First-principles data

formula, symmetry, functional, adsorption energy of the undissociated CH4 molecule with the r²SCAN meta-GGA [eV]
Tb3Cu4Sn4 (011) surface, Immm, DFT (r2SCAN), -0.30